Computed values

Calculations on Zr2PtAuAl2 (P-6m2) with DFT-r2SCAN yield an average imaginary part of the interband relative permittivity (800–2500 nm) of 22.
With DFT-r2SCAN, we obtain for FePS (Pmn21) an average imaginary part of the interband relative permittivity (800–2500 nm) of 11.
Calculations on Sr2MgPt2Sn3 (Cm) with DFT-r2SCAN yield an average imaginary part of the interband relative permittivity (800–2500 nm) of 30.
Calculations on Sr2Zn2GeSi (P-6m2) with DFT-r2SCAN yield an average imaginary part of the interband relative permittivity (800–2500 nm) of 7.8.